{"compound": "YbYH2O4", "space_group": "No. 6", "method": "DFT (PBEsol)", "unit cell volume (8 atoms) [Å³]": 83.44}
{"compound": "InGa2As3", "space_group": "R3", "method": "DFT (PBEsol)", "volume of the conventional unit cell (hexagonal axes) [Å³]": 880.6, "number of atoms in the cell": 36, "volume per atom [Å³]": 24.46}
{"compound": "KAmO2(CO3)", "space_group": "P63/mmc", "method": "DFT (r2SCAN)", "conventional cell volume [Å³]": 223.2, "number of atoms in the cell": 16}
{"compound": "LaPtP", "space_group": "No. 194", "method": "DFT (r2SCAN)", "conventional cell volume [Å³]": 127.3, "number of atoms in the cell": 6, "volume per atom [Å³]": 21.21}
{"compound": "Cr4S5", "space_group": "No. 63", "method": "DFT (r2SCAN)", "cell volume [Å³]": 602.6, "number of formula units Z": 4}
{"compound": "NbNiGe", "space_group": "No. 216", "method": "TM", "unit cell volume (Z = 4) [Å³]": 184.4}
{"compound": "ordered MgAl0.5In0.5PO5", "space_group": "No. 4", "method": "MACE-MPA-0 (machine-learned potential)", "unit-cell volume (32 atoms) [Å³]": 438.5, "volume per atom [Å³]": 13.70}
{"compound": "Au2ZnSnS4", "space_group": "No. 121", "method": "SCAN", "unit cell volume [Å³]": 357.6, "number of atoms in the cell": 16, "volume per atom [Å³]": 22.35}
{"compound": "AuBiO2", "space_group": "P21/m", "method": "DFT (PBEsol)", "cell volume V (8 atoms) [Å³]": 137.0}
{"compound": "Rb2HfF6", "space_group": "No. 164", "method": "r²SCAN+rVV10", "volume of the unit cell [Å³]": 148.7, "number of atoms in the cell": 9, "volume per atom [Å³]": 16.52}
{"compound": "CdBi2PbO6", "space_group": "No. 146", "method": "DFT (LDA)", "unit cell volume (hexagonal axes, Z = 3) [Å³]": 440.3}
{"compound": "SrCaBiI", "space_group": "No. 160", "method": "hybrid DFT (HSE06)", "volume of the unit cell (hexagonal axes) [Å³]": 467.1, "number of formula units Z": 3}
{"compound": "Ir2NbVO8", "space_group": "No. 47", "method": "DFT (PBEsol)", "unit cell volume [Å³]": 128.0, "number of formula units Z": 1}
{"compound": "Er2ZnSi3", "space_group": "Fmmm", "method": "DFT (r2SCAN)", "unit-cell volume (Z = 8) [Å³]": 880.3}
{"compound": "CaLaZn", "space_group": "No. 8", "method": "DFT (r2SCAN)", "volume of the conventional unit cell [Å³]": 183.9, "number of atoms in the cell": 6}
{"compound": "Zr4Si3Ge", "space_group": "No. 10", "method": "DFT (PBE)", "unit cell volume [Å³]": 148.8, "number of formula units Z": 1}
{"compound": "Al2AsP", "space_group": "No. 123", "method": "GFN1-xTB (tight binding)", "cell volume V [Å³]": 66.86, "number of formula units Z": 1}
{"compound": "Nb5Si2S4", "space_group": "No. 140", "method": "DFT (r2SCAN)", "volume of the conventional unit cell [Å³]": 873.4, "number of atoms in the cell": 44, "volume per atom [Å³]": 19.85}
{"compound": "In6AlAs2Sb5", "space_group": "No. 8", "method": "SevenNet-0 (machine-learned potential)", "volume of the conventional unit cell [Å³]": 935.0, "number of atoms in the cell": 28}
{"compound": "LaYO3", "space_group": "P3m1", "method": "DFT (PBE)", "unit-cell volume (5 atoms) [Å³]": 76.33}
{"compound": "TiSBr", "space_group": "No. 59", "method": "rev-vdW-DF2", "unit cell volume [Å³]": 127.9, "number of atoms in the cell": 6, "volume per atom [Å³]": 21.31}
{"compound": "MgTaN2", "space_group": "No. 194", "method": "DFT (r2SCAN)", "cell volume V [Å³]": 82.64, "number of atoms in the cell": 8, "volume per atom [Å³]": 10.33}
{"compound": "Cd2BiCl", "space_group": "No. 160", "method": "DFT (PBEsol)", "cell volume V (hexagonal axes, 12 atoms) [Å³]": 408.5}
{"compound": "Zr3Si3N8", "space_group": "C2", "method": "MACE-MPA-0 (machine-learned potential)", "cell volume (28 atoms) [Å³]": 340.7}
{"compound": "In2PAs", "space_group": "No. 164", "method": "PET-OMat-S (machine-learned potential)", "cell volume [Å³]": 366.0, "number of formula units Z": 4}
{"compound": "BaLa2O2", "space_group": "No. 139", "method": "optPBE-vdW", "unit-cell volume [Å³]": 342.8, "number of formula units Z": 2, "volume per atom [Å³]": 34.28}
{"compound": "TaVSe5", "space_group": "Pm", "method": "DFT (PBE)", "unit-cell volume [Å³]": 236.7, "number of formula units Z": 1}
{"compound": "ZrSnO4", "space_group": "No. 164", "method": "DFT (LDA)", "unit cell volume (6 atoms) [Å³]": 79.34}
{"compound": "Nb2RhPd6", "space_group": "No. 12", "method": "DFT (r2SCAN)", "unit cell volume [Å³]": 274.1, "number of formula units Z": 2}
{"compound": "YNbN2", "space_group": "No. 194", "method": "DFT (PBEsol)", "unit cell volume (8 atoms) [Å³]": 95.16}
{"compound": "CdGa2SnAs4", "space_group": "No. 82", "method": "r²SCAN+rVV10", "unit cell volume [Å³]": 400.6, "number of formula units Z": 2, "volume per atom [Å³]": 25.04}
{"compound": "MoPt2Al", "space_group": "No. 123", "method": "hybrid DFT (HSE06)", "volume of the unit cell (4 atoms) [Å³]": 58.23}